Within a fit to the RPA's screening (on r²SCAN's bands), InVO4 (space group C2/m) is found to have an inverse screening length of 1.37 Å⁻¹.

Within r²SCAN with HSE06 band edges, Mg_Al in delafossite CuAlO2 (space group R-3m, No. 166) (in the growth regime where the defect forms most readily) (remark: further charges may be stable) is found to have a defect formation energy of the -1 charge state for EF at the valence band edge of 1.25 eV.

LuBiS3 (space group Pnma, No. 62) (temperature: 300) was studied in Boltzmann equation in r²SCAN, where its mean phonon thermal conductivity at 300 K calculated with the r2SCAN functional equals 1.58 W/m-K, its lattice thermal conductivity along the least conductive direction at 300 K (BTE, r2SCAN) equals 0.89 W/m-K, its ratio of maximum to minimum directional lattice thermal conductivity at 300 K from the Boltzmann transport equation with the r2SCAN functional equals 2.82, its mean relative phonon linewidth at 300 K (BTE, r2SCAN) equals 3.06 % and its fractional contribution of intermode tunnelling to κph at T = 300 K from the phonon Boltzmann equation in r2SCAN equals 14.24 %.

MgMn2Pt9 (space group P4/mmm, No. 123) was studied in r²SCAN, where its EFG tensor eigenvalue Vzz for Mg equals 0.04 ×10²¹ V/m², its EFG tensor eigenvalue Vzz for Mn equals -0.08 ×10²¹ V/m², its EFG asymmetry parameter η at the Mn site equals 0.00, its Mn quadrupolar coupling constant CQ (absolute value) equals 0.625 MHz and its highest nuclear quadrupole resonance frequency of manganese equals 0.188 MHz.

Within PET-OMat-S (machine-learned potential), CaScLi2Ga2 (space group P-3m1, No. 164) (under biaxial strain of +3% in the (0001) plane) (remark: without LO-TO splitting) is found to have an ω_max(Γ) of 348 cm⁻¹.

Within r²SCAN, La8Al2Ge (space group C2/m) is found to have an average Bader charge of La of 0.66 e, an average Bader charge of Al of -1.69 e and an average Bader charge of Ge of -1.91 e.

Within r²SCAN, MgGaAlS4 (space group Imma) is found to have an electron mass parallel to the a-axis of 0.16 m₀, an electron mass parallel to the c-axis of 0.21 m₀ and an electron effective mass along b of 0.27 m₀.

Within r²SCAN with HSE06 band edges, Si_Al in TlAlGeS3 (space group P21/m, No. 11) is found to have an unpaired electron count at charge +1 of 0.00, an unpaired electron count at charge 0 of 1 and an unpaired electron count at charge -1 of 0.00.

Within r²SCAN+rVV10, InCrSe3 (space group Pnma) is found to have a highest spin moment in any atom-centred sphere of 2.94 μ_B, an average spin splitting in the highest 1 eV of occupied states of 0.020 eV, an average spin splitting in the lowest 1 eV of unoccupied states of 0.009 eV and a ΔE (lowest non-altermagnetic order minus lowest altermagnetic order) of 2.1 meV per magnetic atom.

α-KYW2O8 (at a temperature of 600 K) was studied in r²SCAN, where its median mean free path (MFP) of heat-conducting phonons equals 4.8 nm, its median group velocity vg of the heat carriers equals 2.4 km s⁻¹ and its thermal-conductivity-weighted median phonon lifetime equals 2.3 ps.

Ta2Ru4CoNi (space group P4/mmm) was studied in TM, where its average DOS within approximately ±0.2 eV of the Fermi level equals 0.989 states/eV per atom.

Within r²SCAN, the (112) facet of TbIrGa3 (space group Pnma, No. 62) is found to have a γ_surf of 1.35 J m-2.

Within r²SCAN + SOC, LaMn2C2 (space group Fddd, No. 70) is found to have a magnetocrystalline anisotropy coefficient of 0.26 MJ/m³ and an E_MAE of 0.054 meV per magnetic atom.

Within r²SCAN, Ca3YS4 (space group Cmmm, No. 65) is found to have a D(EF) of 0.22 per eV per atom.

Within r²SCAN + SOC, NbCrPt2 (space group P4/mmm, No. 123) is found to have an orbital contribution to the Nb magnetic moment with spins oriented along the c axis of -0.014 μ_B and a chromium orbital moment m_orb for S ∥ a of 0.027 μ_B.

Within r²SCAN, a neutral In vacancy in hexagonal InGaO3 (space group P63/mmc) (In-rich) is found to have a formation energy before relaxation of 10.48 eV and a ΔM_tot of 1 μ_B.

tetragonal ZrOS was studied in r²SCAN + SOC, where its Seebeck coefficient Sa of the undoped material at 600 K equals -226 μV/K, its Seebeck coefficient Sa of the undoped material at 900 K equals -162 μV/K, its intrinsic Seebeck coefficient along the c axis at 600 K equals -161 μV/K and its intrinsic Seebeck coefficient along the c axis at 900 K equals -130 μV/K.

Li on Zn's site in Ca5ZnO6 (space group C2/m) (in the growth that favours it most) was studied in r²SCAN with HSE06 band edges (remark: further charges may be stable), where its ΔHf (EF = E_VBM + Eg/2) equals -0.62 eV.

N_i⁰ in Ti6CuZn (space group P4/mmm, No. 123) (supercell of 32 atoms) was studied in PBEsol, where its average DOS within approximately ±0.4 eV of the Fermi level equals 1.224 states/eV per atom.

Within r²SCAN+rVV10, UBrClF (space group R3m, No. 160) is found to have a layer thickness d (between outermost atomic centres) of 3.70 Å, a strain ε of the layer when freed from the bulk of 0.0 %, a layer-to-layer distance in the crystal of 6.63 Å and a distance of closest approach between atoms of different layers of 3.79 Å.

YAu4Cu2 (space group I4/mmm, No. 139) was studied in PET-OMAD-S (machine-learned potential), where its Voigt–Reuss–Hill shear modulus equals 23.77 GPa, its aggregate Young's modulus Y (VRH) equals 67.30 GPa, its C11 equals 159.8 GPa, its C12 equals 138.3 GPa, its C13 equals 91.16 GPa and its C33 equals 235.9 GPa.

Within r²SCAN+rVV10, CrTi2Se6 (space group C2/m, No. 12) is found to have a computed monolayer bandgap Eg of 0.00 eV.

Within r²SCAN, NiPt6Zn (space group P4/mmm, No. 123) is found to have a Ni 3d partial density of states at the Fermi level per eV per Ni atom of 2.16, a Pt 5d partial density of states at the Fermi level per eV per Pt atom of 0.97 and a Zn 3d partial density of states at the Fermi level per eV per Zn atom of 0.010.

Within BLYP, CdO (space group Fm-3m, No. 225) ((001) biaxial strain, ε∥ = +2.4%, ε⊥ = 0) is found to have a min. optical phonon freq. at Γ (imag. as negative) of 141.5 cm⁻¹.